trigonal ordered Mg0.8Cd0.2S (No. 156) was studied in DFT (r2SCAN), where its powder d equals 1.55 pm/V, its largest d with pump and harmonic polarised alike equals 2.32 pm/V and its Miller ratio equals 0.055 pm/V. Within DFT (r2SCAN), MnPd2Sn4 (R-3m) is found to have a states at the Fermi level of 0.35 per eV per atom. Within r2SCAN and HSE06, rhombohedral Cr3AlMn2Se8 (No. 166) is found to have a highest polar longitudinal frequency of 336 cm-1. Within HSE06 with spin–orbit coupling, electrons in ZnSnAsP (R3m) is found to have a Seebeck coefficient at 600 K (doping 1e+18 per cm³) of -325 μV/K, a Seebeck coefficient at 600 K (doping 1e+19 per cm³) of -197 μV/K and a Seebeck coefficient at 600 K (doping 1e+20 per cm³) of -135 μV/K. half-Heusler SnPdTi was studied in DFT (r2SCAN) (remark: signs depend on the cell's orientation), where its ions' part of the Pockels coefficient (r41) equals -0.84 pm/V. triclinic ThMnBi23Pb2TeSe18S3 (No. 1) was studied in r2SCAN+rVV10, where its energy of formation equals -0.45 eV per atom. orthorhombic ordered Mg0.5Hg0.25Zn0.25Te (No. 25) ((100)-plane biaxial strain: -0.8%) was studied in DFT (r2SCAN), where its lowest optical phonon at the zone centre (negative if imaginary) equals 25.37 cm⁻¹, its mean electronic relative permittivity equals 7.050 and its long-wavelength refractive index (mean over directions) equals 2.655. Within DFT (r2SCAN), cubic NbZr3C4 (No. 221) is found to have a shear modulus of 189 GPa and a Young's modulus of 454 GPa. trigonal SnBiSbO6 (No. 163) was studied in DFT (r2SCAN), where its highest phonon frequency equals 671 cm-1, its highest longitudinal phonon frequency at gamma equals 671 cm-1, its mean phonon frequency equals 350 cm-1, its Debye temperature of the mean phonon frequency equals 672 K, its widest phonon gap equals 27 cm-1 and its zero point energy equals 65.1 meV/atom. tetragonal GdCsS4 (No. 125) was studied in r2SCAN+rVV10, where its band centre from the valence band top (filled shells, S 3p) equals -3.32 eV. Within DFT (r2SCAN), monoclinic Al4Ag2Ba3 (No. 12) is found to have a mean Bader charge (Ba) of 1.16 e, a mean Bader charge (Ag) of -1.28 e and a mean Bader charge (Al) of -0.23 e. Interstitial O in Tm2Ti2O7 (Fd-3m) (in the growth that favours it most) was studied in r2SCAN with HSE06 band edges (remark: further charges may be stable), where its formation energy with Fermi level in mid gap equals 0.73 eV.